Computed values

Task: estimate the r2SCAN meta-GGA result for N7Th2U2 (Fd-3m, No. 227).
Answer: plasma energy 1.41 eV, rms Fermi velocity ⟨v_F²⟩^(1/2) 1.38 ×10⁵ m/s and ρ0 × λ 34.9 ×10⁻¹⁶ Ω m²

Q: What does r2SCAN+rVV10 give for La4N (Pm-3m, No. 221) (remark: metallic, and in good metals electrons carry most of the heat)?
A: The B/G ratio is 1.74, the longitudinal wave speed cL is 3.55 km s⁻¹, the shear wave velocity is 2.02 km s⁻¹, the average elastic wave velocity vm is 2.25 km s⁻¹, the Debye temperature θD is 219 K and the minimum lattice contribution to the thermal conductivity is 0.45 W/(m K).

Q: What does HSE06 hybrid DFT give for Ca hopping between interstitial positions in lanthanum sesquioxide (hexagonal, +2 charge state) (remark: this method missed its lab check)?
A: The hopping barrier within the (0 0 1) plane is 1.34 eV.

Q: What does r2SCAN+rVV10 give for CuSrTbTe3 (Cmcm, No. 63) (remark: 4f levels left out)?
A: The theoretical band gap is 0.80 eV.

Task: estimate the r2SCAN meta-GGA result for Al2HfMo2 (P4/mbm, No. 127).
Answer: Vzz(Hf) -3.94 ×10²¹ V/m², electric field gradient asymmetry η at the hafnium nucleus 0.00, absolute value of eQV_zz/h at the hafnium nucleus 321 MHz, frequency of the uppermost Hf NQR line 68.8 MHz, Vzz(Mo) -9.60 ×10²¹ V/m² and electric field gradient asymmetry η at the molybdenum nucleus 0.07

Task: estimate the r2SCAN+rVV10 result for KP3Rb (Fmmm, No. 69).
Answer: energy above the hull (EAH) 0.0 meV per atom, cohesive energy per atom 3.04 eV/atom and mass per unit volume 2.43 g cm⁻³

Q: What does r2SCAN meta-GGA give for Te at the Zn position (TeZn) in chalcopyrite zinc tin diarsenide (1 out of 8) (remark: doubtful)?
A: The substitution energy E_sub is 3.65 eV.

Task: estimate the r2SCAN meta-GGA result for Sc5CoRu4 (P4/mmm).
Answer: 3d-projected electron count per Sc site in the occupied bands 1.8, Sc 3d-band center vs. EF (occupied states) -1.75 eV, 3d-projected electron count per Co site in the occupied bands 7.9, Co 3d-band center vs. EF (occupied states) -1.46 eV, 4d-projected electron count per Ru site in the occupied bands 7.6 and Ru 4d-band center vs. EF (occupied states) -1.66 eV